Computed values

Sn5Mg (P-62m); HSE06; lowest zone-centre optic mode frequency (negative when imaginary) 13.31 cm-1
Zn2La2Ba (Cmmm), on the lattice of BaCa2Zn2; PBEsol; lowest zone-centre optic mode frequency (negative when imaginary) -26.82 cm-1
YSc5AlN7 (R3m), -2% uniaxial strain along [1-100]; r2SCAN; lowest zone-centre optic mode frequency (negative when imaginary) 86.64 cm-1
BaSi6N8O (Imm2), at 9 GPa; PBEsol; lowest zone-centre optic mode frequency (negative when imaginary) 63.53 cm-1; mean high-frequency relative permittivity 4.306; orientationally averaged refractive index in the long-wavelength limit 2.075
Ni3Co3MoTa (Amm2); EAM (force field); lowest zone-centre optic mode frequency (negative when imaginary) 55.50 cm-1
TiNi (nitinol) (P4/nmm); r2SCAN; lowest zone-centre optic mode frequency (negative when imaginary) 148.7 cm-1
wurtzite gallium nitride (P6_3mc); HISS; lowest zone-centre optic mode frequency (negative when imaginary) 152.2 cm-1
PbPd2Mn (Fm-3m); optPBE-vdW; lowest zone-centre optic mode frequency (negative when imaginary) 88.88 cm-1
AlGaIn2P4 (Cm); PET-OMAD-S (machine-learned potential); lowest zone-centre optic mode frequency (negative when imaginary) 57.22 cm-1
Zn3Cd3SeTe5 (P3m1), +1% uniaxial strain along [0001]; Stillinger-Weber (force field); lowest zone-centre optic mode frequency (negative when imaginary) 27.56 cm-1
MgAl2Se4 (I-42m); PBEsol; lowest zone-centre optic mode frequency (negative when imaginary) 85.38 cm-1; mean high-frequency relative permittivity 5.754; orientationally averaged refractive index in the long-wavelength limit 2.399; birefringence (n_e − n_o) -0.086
Ga6Se5S (P3m1), +2.4% uniaxial strain along [1-100], other dimensions held; HSE06+D3(BJ); lowest zone-centre optic mode frequency (negative when imaginary) 18.44 cm-1
AlYN2 (P3m1); LDA; lowest zone-centre optic mode frequency (negative when imaginary) 171.1 cm-1
ScBiS3 (R3c); HSE06; lowest zone-centre optic mode frequency (negative when imaginary) 46.54 cm-1
zinc-blende HgSe (F-43m), -2% biaxial strain in the (110) plane; PBEsol; lowest zone-centre optic mode frequency (negative when imaginary) 127.6 cm-1
Zn3Mg2O5 (R3m); PBEsol; lowest zone-centre optic mode frequency (negative when imaginary) 57.80 cm-1
ω-iron; BLYP; lowest zone-centre optic mode frequency (negative when imaginary) -231.6 cm-1
TiHf3O8 (I-42m); HSE06; lowest zone-centre optic mode frequency (negative when imaginary) 60.02 cm-1
Ga3BSb4 (P-4m2); PBEsol; lowest zone-centre optic mode frequency (negative when imaginary) 44.29 cm-1
SnSrAg2Cl6 (R3); HSE06; lowest zone-centre optic mode frequency (negative when imaginary) 27.68 cm-1
Ni5Ti (Cmmm), -3% uniaxial strain along [001], other dimensions held; MEAM (force field); lowest zone-centre optic mode frequency (negative when imaginary) 138.5 cm-1
VRuPtPd (Pmmm); PET-MAD-S 1.6 (machine-learned potential); lowest zone-centre optic mode frequency (negative when imaginary) 83.89 cm-1
Cu2O (cuprous oxide) (Pn-3m); LDA; lowest zone-centre optic mode frequency (negative when imaginary) 57.82 cm-1
CS2 (Pa-3); rVV10; lowest zone-centre optic mode frequency (negative when imaginary) 40.68 cm-1